DFT results

tetragonal Sr2ZnSi2O7 [P-421m, #113], Li_Zn, in the growth regime where the defect forms most readily; r2SCAN with HSE06 band edges (remark: further charges may be stable); energy of formation for net charge 0 with the electron chemical potential at the VBM 1.54 eV; energy of formation for net charge -1 with the electron chemical potential at the VBM 2.97 eV
marcasite FeTe2 [Pnnm], O on Te's site, in the growth that favours it most; r2SCAN with HSE06 band edges (remark: further charges may be stable); energy of formation for net charge +1 with the electron chemical potential at the VBM 2.94 eV; energy of formation for net charge 0 with the electron chemical potential at the VBM 3.36 eV; energy of formation for net charge -1 with the electron chemical potential at the VBM 3.74 eV; energy of formation for net charge -2 with the electron chemical potential at the VBM 4.86 eV
chalcopyrite BeSiN2 [I-42d], Si on Be's site, in the growth that favours it most; r2SCAN with HSE06 band edges (remark: further charges may be stable); energy of formation for net charge +2 with the electron chemical potential at the VBM -5.21 eV; energy of formation for net charge 0 with the electron chemical potential at the VBM 3.89 eV
monoclinic rubidium lanthanum tungsten oxide RbLaW2O8 [C2/m, #12], Mg_La, in the growth regime where the defect forms most readily; r2SCAN with HSE06 band edges; energy of formation for net charge -1 with the electron chemical potential at the VBM 4.33 eV
monoclinic strontium copper indium sulfide SrCuInS3 [P21/m, #11], La_Sr, in the growth regime where the defect forms most readily; r2SCAN with HSE06 band edges (remark: further charges may be stable); energy of formation for net charge +1 with the electron chemical potential at the VBM -0.40 eV; energy of formation for net charge -1 with the electron chemical potential at the VBM 2.93 eV
LaAgOTe [P4/nmm], O on Te's site, in the growth that favours it most; r2SCAN with HSE06 band edges; energy of formation for net charge 0 with the electron chemical potential at the VBM 1.97 eV; energy of formation for net charge -1 with the electron chemical potential at the VBM 3.05 eV; energy of formation for net charge -2 with the electron chemical potential at the VBM 3.58 eV; energy of formation for net charge -3 with the electron chemical potential at the VBM 5.78 eV; energy of formation for net charge -4 with the electron chemical potential at the VBM 8.02 eV
monoclinic Cu2MgSiSe3S [Cm, #8], Zn_Cu, in the growth regime where the defect forms most readily; r2SCAN with HSE06 band edges (remark: further charges may be stable); energy of formation for net charge +1 with the electron chemical potential at the VBM -0.26 eV; energy of formation for net charge -1 with the electron chemical potential at the VBM 4.27 eV
tetragonal Ag4SiO4 [P42/n, #86], N_O, in equilibrium with the competing phases the host would decompose into; r2SCAN with HSE06 band edges (remark: further charges may be stable); energy of formation for net charge 0 with the electron chemical potential at the VBM 4.50 eV; energy of formation for net charge -1 with the electron chemical potential at the VBM 5.78 eV